When K3YbAt6 (space group C2) is calculated with r2SCAN+rVV10, the magnetisation is 0.021 T and the spin polarisation at Fermi level is -37 %.
We ran DFT (r2SCAN) on Ba3Si4P6 (space group P2_1/m) and found that its rms displacement at 298 K (P, a) is 0.083 Å, its rms displacement at 298 K (P, b) is 0.120 Å and its rms displacement at 298 K (P, c) is 0.094 Å.